DFT results

sillimanite (Al2SiO5) (space group Pnma), electrons by HSE06+SOC → thermoelectric power at 900 K and a carrier density of 1e+18 cm⁻³ -526 μV K⁻¹, thermoelectric power at 900 K and a carrier density of 1e+19 cm⁻³ -330 μV K⁻¹, thermoelectric power at 900 K and a carrier density of 1e+20 cm⁻³ -149 μV K⁻¹
ThCN (space group C2/m, No. 12) by r²SCAN+SOC → σ/τ at zero doping and T = 900 K 0.0014 ×10¹⁸ per Ω m s
Al8P5Sb3 (space group Pm, No. 6) by r2SCAN → theoretical density 3.246 g cm⁻³, mean nearest-neighbour distance 2.428 Å, unit cell dimension a 6.636 Å, b 4.040 Å, c lattice constant 14.04 Å, conventional unit cell angle β 90.00 °
defect chalcopyrite ZnGa2Te4 (space group I-4), Zn vacancy, in the growth that favours it most by r²SCAN+rVV10 with HSE06 band edges → ΔEf(q = 0) with the Fermi energy at the VBM 1.54 eV, ΔEf(q = -1) with the Fermi energy at the VBM 1.76 eV, ΔEf(q = -2) with the Fermi energy at the VBM 2.23 eV